Co3Cu6Y3Ba6O22 (space group P2/m, No. 10)
functional: r2SCAN+U
unit-cell volume (40 atoms): 525.2 Å³

ZrScAg3Te5 (space group P21/m, No. 11)
functional: r2SCAN+rVV10
unit-cell volume (Z = 2): 536.2 Å³
volume per atom: 26.81 Å³

wurtzite cadmium sulfide
functional: PBEsol+D3(BJ)
unit-cell volume: 95.23 Å³
number of formula units Z: 2

CsCl-type calcium telluride
functional: MS-B86bl
unit-cell volume: 61.74 Å³
number of atoms in the cell: 2
volume per atom: 30.87 Å³

rutile-type tungsten dioxide
functional: GGA-PBEsol
unit-cell volume: 65.65 Å³
number of atoms in the cell: 6

ordered PtGe0.25Si0.75 (space group Pm, No. 6)
functional: WC
unit-cell volume: 123.7 Å³
number of atoms in the cell: 8

Fe2SeTe (space group P4mm, No. 99)
functional: DFT-LDA
unit-cell volume: 73.12 Å³
number of formula units Z: 1

In2Au2TeSe3 (space group P1, No. 1)
functional: r2SCAN-L
unit-cell volume: 234.0 Å³
number of formula units Z: 1

In3MgBa4 (space group R-3m, No. 166)
functional: HSE
unit-cell volume (hexagonal axes): 947.5 Å³
number of atoms in the cell: 24

CrNdOS (space group P4/nmm, No. 129)
functional: r²SCAN
unit-cell volume (8 atoms): 136.6 Å³
volume per atom: 17.07 Å³

PdCr3 (space group Pm-3n, No. 223)
functional: MS-PBEl
unit-cell volume: 97.40 Å³
number of atoms in the cell: 8
volume per atom: 12.18 Å³

ordered Sc0.5Al0.5YN2 (space group Cmmm, No. 65)
functional: r²SCAN
unit-cell volume: 202.4 Å³
number of atoms in the cell: 16